- tetragonal Pb9TiO11 [#75]: r2SCAN+rVV10 mean electron effective mass 0.49 m_e
- monoclinic K2Na2US4 [#12]: r2SCAN+rVV10 mean electron effective mass 5.80 m_e